Q: What does r2SCAN+rVV10 give for Ca3AsBr3 (Pm-3m, no. 221) (at T = 300 K)?
A: The phonon thermal conductivity is 2.4 W/m-K, the k$_L$ (no isotope scattering) is 2.4 W/m-K, the lattice thermal conductivity κ$_L$ for 100 nm grains is 2.1 W/m-K, the lattice thermal diffusivity (D$_{lat}$) is 1.8 mm²/s, the C$_V$ per unit volume is 1.36 MJ/(m³ K) and the heat-capacity-weighted relative anharmonic linewidth (% of phonon frequency) is 3.8.

Task: estimate the r2SCAN meta-GGA result for the Y-Ir-Al compound YIrAl (Pnma, no. 62).
Answer: vibrational free energy at 50 K 30 meV atom⁻¹, vibrational free energy at 100 K 26 meV atom⁻¹, vibrational free energy at 200 K 6 meV atom⁻¹, vibrational free energy at 298 K -24 meV atom⁻¹, vibrational free energy at 600 K -161 meV atom⁻¹ and vibrational free energy at 1000 K -402 meV atom⁻¹

Q: What does r2SCAN + SOC give for Sr$_5$OSe$_4$ (I4, no. 79)?
A: The valence-band spin-orbit splitting Δ$_{SO}$ is 0.36 eV, the valence-band spin-splitting energy is 0.00 meV and the spin splitting of the conduction band is 0.00 meV.

Task: estimate the r2SCAN shifted to the HSE06 gap result for Na$_3$Np$_2$VN$_6$ (sodium neptunium vanadium nitride) (C2/m, no. 12).
Answer: refractive index extrapolated to infinite wavelength 3.30, optical dielectric constant 10.9, long-wavelength birefringence 1.432, birefringence value (Δn) at λ = 589 nm 0.987, threshold energy for direct absorption of 1 per micrometer 1.45 eV and calculated absorption edge offset above E$_g$ 0.04 eV

Q: What does r2SCAN meta-GGA give for Ga$_3$AgAs$_2$Se$_2$ (P-4m2, no. 115)?
A: The mean on-site interatomic force constant (IFC) for Ag is 49 N/m, the mean on-site interatomic force constant (IFC) for Ga is 148 N/m, the mean on-site interatomic force constant (IFC) for As is 185 N/m and the mean on-site interatomic force constant (IFC) for Se is 122 N/m.

Task: estimate the r2SCAN+rVV10 result for IrAsS$_4$ (C2/m, no. 12).
Answer: stiffness matrix element C$_{11}$ 47.2 GPa, stiffness matrix element C$_{12}$ 19.4 GPa, stiffness matrix element C$_{13}$ 43.9 GPa, stiffness matrix element C$_{22}$ 194 GPa, stiffness matrix element C$_{23}$ 49.1 GPa and stiffness matrix element C$_{33}$ 149 GPa

Q: What does r2SCAN+rVV10 give for C2/m As2Te3(100) on R-3 Y6WO12(10-11)?
A: The W$_{sep}$ is 0.40 J m-2, the shortest interatomic distance across the interface is 2.66 Å and the interface dipole is 0.07 eV.

Q: What does HSE06 + SOC give for holes in rock salt silver fluoride?
A: The largest ratio of power factor to scattering time at 300 K is 100 ×10¹⁰ W/(m K² s), the largest ratio of power factor to scattering time at 600 K is 150 ×10¹⁰ W/(m K² s) and the largest ratio of power factor to scattering time at 900 K is 170 ×10¹⁰ W/(m K² s).

Q: What does r2SCAN meta-GGA give for a pair made of a substitutional Ca impurity at the Ga site and a Ga monovacancy in β-gallium oxide (C2/m, no. 12) (remark: Ca_Ga–v_Ga(0) can rearrange into a lower defect; Ca_Ga–v_Ga can rearrange into a lower defect)?
A: The acceptor ionization energy (0/-1) is 1.41 eV.

Task: estimate the r2SCAN+U result for MnNa$_2$P$_5$O$_{15}$ (P2$_1$/m, no. 11).
Answer: shear modulus of elasticity 25 GPa and elastic modulus (E) 61 GPa

When ZnMoO4 (P-1) is measured, the density is 4.34 g/cm³.
Q: What does r2SCAN meta-GGA give for ZnMoO$_4$ (zinc molybdate) (C2/m, no. 12)?
A: The distance to the convex hull is 14 meV atom⁻¹, the cohesive energy (E$_{coh}$) is 5.05 eV/atom and the density is 4.66 g/cc.

Task: estimate the r2SCAN+rVV10 result for Cu$_2$K$_2$GeSe$_4$ (Ibam, no. 72).
Answer: bulk modulus B 34 GPa

Task: estimate the DFT (PBEsol) result for neutral B at an interstitial site in Ti$_3$ZnN (titanium zinc nitride) (Pm-3m, no. 221) (35-atom cell).
Answer: density of states within about 0.4 eV of the Fermi energy 0.655 states/eV per atom

Q: What does r2SCAN+rVV10 shifted to the HSE06 gap give for Sr3CaI8 (R-3m)?
A: The real part of the refractive index at 589 nm with the electric field perpendicular to c is 1.94 and the refractive index along the c axis at 589 nm is 1.92.

Q: What does vdW-DF-cx give for the Ta-Mn-Ga compound TaMn$_2$Ga (P4/mmm, no. 123) (+2.4% biaxial strain in the (001) plane)?
A: The density of states within about 0.2 eV of the Fermi energy is 0.709 states/eV per atom, the mean Fermi velocity ⟨v$_F$⟩ is 2.213 10⁵ m/s, the spin polarisation near the Fermi level is -78.34 % and the max. atomic spin moment m$_s$ is 1.161 μB.

As measured, HfO2 (monoclinic, P21/c) has a thermal conductivity of 1.14 W/(m K).
Q: What does DFT (PBEsol) give for HfO$_2$ (hafnium oxide) (Pca2$_1$, no. 29)?
A: The minimum optical phonon frequency ω$_{min}$ at the Γ point (imaginary modes negative) is 120.0 cm-1, the mean κ$_{lat}$ (T = 300 K) is 11.48 W/m-K and the isotopically pure lattice thermal conductivity κ$_{pure}$ at 300 K, averaged over x, y and z is 11.52 W/m-K.

Task: estimate the r2SCAN meta-GGA result for the (201) surface of YRhSb (Pnma).
Answer: vacuum work function 3.54 eV

Task: estimate the r2SCAN meta-GGA result for Ni$_2$PtS$_4$ (nickel platinum sulfide) (Imma, no. 74).
Answer: fractional change in magnetic moment per fractional change in volume 4.30 and bulk modulus 102 GPa

Task: estimate the r2SCAN meta-GGA result for Sr2PtSn6 (Amm2).
Answer: per-atom electron population of the occupied Pt(5d) states 9.2, Pt 5d-band center vs. E$_F$ (occupied states) -3.49 eV, per-atom electron population of the occupied Sn(5s) states 1.5, Sn 5s-band center vs. E$_F$ (occupied states) -7.20 eV, per-atom electron population of the occupied Sn(5p) states 2.8 and Sn 5p-band center vs. E$_F$ (occupied states) -2.53 eV

Q: What does r2SCAN meta-GGA give for Bi$_2$NdO$_4$Br (P4/mmm, no. 123) (at 300 K)?
A: The κ$_L$ along a in a single 100 nm grain is 6.2 W/m-K, the intragranular κ$_{lat}$ along the b axis (grain size 100 nm) is 6.2 W/m-K and the c-axis κ$_{ph}$ within one 100 nm crystallite is 0.74 W/m-K.

Task: estimate the r2SCAN+rVV10 result for amorphous As23Ge5Se72 (remark: a learned potential made the glass; its conductivities tend to be high).
Answer: amorphous limit of thermal conductivity (Cahill–Pohl) at 300 K 0.25 W/m-K, Cahill-Pohl minimum thermal conductivity at high temperature 0.25 W/m-K, longitudinal acoustic velocity 2.10 km s⁻¹ and transverse sound speed c$_T$ 1.14 km s⁻¹

Q: What does r2SCAN meta-GGA give for Ca$_5$MnS$_6$ (calcium manganese sulfide) (C2/m, no. 12)?
A: The stiffness matrix element C$_{11}$ is 119 GPa, the stiffness matrix element C$_{12}$ is 34.8 GPa, the stiffness matrix element C$_{13}$ is 39.7 GPa, the stiffness matrix element C$_{22}$ is 118 GPa, the stiffness matrix element C$_{23}$ is 39.5 GPa and the stiffness matrix element C$_{33}$ is 114 GPa.

Task: estimate the HSE06 hybrid DFT result for ordered HgSe$_{0.5}$Te$_{0.5}$ (P-4m2, no. 115) (P-4m2 order with 67% unlike pairs).
Answer: calculated electronic band gap 0.00 eV

Task: estimate the optPBE-vdW result for the (11-20) facet of Co-Cu-Al compound CoCuAl$_5$ (R3m, no. 160) (7.0 Å film).
Answer: net spin moment 0.15 μB per atom